Calculated properties

Q: What does optB88-vdW give for Li2BaCaSb2 (P-3m1, No. 164)?
A: The conduction-band effective mass is 0.35 m_e.

Q: What does HSE06 give for SrCa5Se6 (C2/m) (remark: doubtful)?
A: The conduction-band effective mass is 0.38 m_e.

Q: What does r2SCAN give for Cs2Rb2BeP2 (R-3m, No. 166)?
A: The conduction-band effective mass is 0.33 m_e.

Task: estimate the MS-B86bl result for ZrSnSi2O8 (I-4, No. 82) (biaxially strained by -1.5% in the (001) plane).
Answer: conduction-band effective mass 0.47 m_e

Task: estimate the r2SCAN result for ordered Ba0.25Sr0.75O (Pm-3m, No. 221).
Answer: conduction-band effective mass 0.52 m_e

Q: What does r²SCAN+U+rVV10 give for CsCr2Cl6 (P-31m, No. 162)?
A: The conduction-band effective mass is 12.00 m_e.

Task: estimate the r2SCAN result for EuBi2O4Cl (P4/mmm, No. 123).
Answer: conduction-band effective mass 21.00 m_e

Task: estimate the PBEsol+D3(BJ) result for silica (C2/m, No. 12).
Answer: conduction-band effective mass 0.43 m_e
As measured, SiO2 (amorphous) has an electron mass of 0.5 m_e (film, tunnelling effective mass, thermally grown thin oxide, Fowler-Nordheim tunnelling).

Task: estimate the r²SCAN+U result for AcCoSbO6 (C2, No. 5).
Answer: conduction-band effective mass 24.00 m_e

Task: estimate the r²SCAN+rVV10 result for Rb3Na2AuSb2 (R-3m, No. 166).
Answer: conduction-band effective mass 0.23 m_e

Task: estimate the r²SCAN+D3(BJ) result for Cs2Rb2AuIBr2 (Cmmm) (remark: doubtful).
Answer: conduction-band effective mass 1.09 m_e

Q: What does r2SCAN give for Fr2LiMnH6 (P-3m1, No. 164)?
A: The conduction-band effective mass is 1.70 m_e.

Task: estimate the r²SCAN+rVV10 result for Rb2TeBr2Cl4 (I4/m).
Answer: conduction-band effective mass 0.63 m_e

Task: estimate the r2SCAN result for Gd3RuO7 (Cmcm, No. 63).
Answer: conduction-band effective mass 8.10 m_e

Task: estimate the r2SCAN result for RbCdBiBr2Cl4 (C2, No. 5) (remark: doubtful).
Answer: conduction-band effective mass 1.13 m_e

Task: estimate the MGGAC result for Ca9Te2SeC9 (P-62m, No. 189) (remark: doubtful).
Answer: conduction-band effective mass 1.18 m_e

Q: What does PBEsol give for CdZn2STe2 (I-4m2, No. 119)?
A: The conduction-band effective mass is 0.08 m_e.

Q: What does r²SCAN+rVV10 give for C12H11Br2NO4 (P-1, No. 2)?
A: The conduction-band effective mass is 8.40 m_e.

Task: estimate the HLE16 result for NaCd2InSe2S2 (Fmm2, No. 42).
Answer: conduction-band effective mass 0.30 m_e

Q: What does HSE12s give for CuAs3O8 (C2/m) (remark: doubtful: it relaxed to a cell whose proportions differ from the given one's by over 8%)?
A: The conduction-band effective mass is 0.52 m_e.

Q: What does r²SCAN+rVV10 give for C17H13FO2 (P-1, No. 2)?
A: The conduction-band effective mass is 6.00 m_e.

Task: estimate the r²SCAN+rVV10 result for K4TlCl5 (Immm).
Answer: conduction-band effective mass 0.90 m_e

Task: estimate the r²SCAN+rVV10 result for C13H12N2O4S2 (P-1, No. 2).
Answer: conduction-band effective mass 26.00 m_e

Task: estimate the PBEsol result for Ca2PtSe (R-3m, No. 166).
Answer: conduction-band effective mass 0.17 m_e